First-principles data

| crystal | space group | method | energy of formation [eV/atom] |
|---|---|---|---|
| Ag5NpBr12 | P-1 | r2SCAN+rVV10 | -0.70 |
| Hf6RhPb2 | P-62m | r²SCAN | -0.33 |